Calculated properties

A zirconium-on-lutetium substitution in Ba3Lu4O9 (R32, no. 155) (6c site (0, 0, 0.28), most favorable growth conditions for this defect) was studied in r²SCAN with HSE06 band edges (remark: The perfect crystal gains by a distortion that a defect or a carrier set off in another calculation, so it is probably unstable at 0 K, and these numbers are for the undistorted form), where its energy of defect formation with the Fermi level at the gap centre equals -1.16 eV.
A chlorine-on-oxygen substitution in MoO3-II (2e site (0.23, 0.25, 0.45), in equilibrium with the decomposition products of the host) was studied in r²SCAN+rVV10 with HSE06 band edges (remark: further charges may be stable), where its energy of defect formation with the Fermi level at the gap centre equals 1.32 eV.
F on Te's site in Cu2HgSiTe2S2 (C2) (in the growth that favours it most) was studied in r²SCAN with HSE06 band edges (remark: further charges may be stable), where its energy of defect formation with the Fermi level at the gap centre equals 1.05 eV.
Within r²SCAN with HSE06 band edges, a missing oxygen atom in LiTaO3 (Pnma, no. 62) (4c site (0.39, 0.25, 0.69), most favorable growth conditions for this defect) (remark: further charges may be stable) is found to have an energy of defect formation with the Fermi level at the gap centre of -1.31 eV.
Within r²SCAN with HSE06 band edges, a phosphorus-on-sulfur substitution in Ca(SCN)2 (C2/c, no. 15) (host decomposition products as atomic reservoirs) is found to have an energy of defect formation with the Fermi level at the gap centre of 3.24 eV.
A missing fluorine atom in KSbF6 (Ia-3, no. 206) (at the chemical potential limit most favorable to the defect) was studied in r²SCAN with HSE06 band edges (remark: By its imaginary polar vibration the perfect crystal would distort at 0 K, and these numbers are for the undistorted form), where its energy of defect formation with the Fermi level at the gap centre equals 0.60 eV.
Within r²SCAN with HSE06 band edges, an arsenic-on-tin substitution in Heusler Ru2TiSn (Fm-3m, no. 225) (at the chemical potential limit most favorable to the defect) (remark: further charges may be stable) is found to have an energy of defect formation with the Fermi level at the gap centre of 0.68 eV.
Within r²SCAN with HSE06 band edges, a carbon-on-oxygen substitution in Ag2SO3 (P2_1/c, no. 14) (Wyckoff 4e, fractional coordinates (0.35, 0.22, 0.78), defect formation energy minimized over allowed chemical potentials) (remark: further charges may be stable) is found to have an energy of defect formation with the Fermi level at the gap centre of 3.73 eV.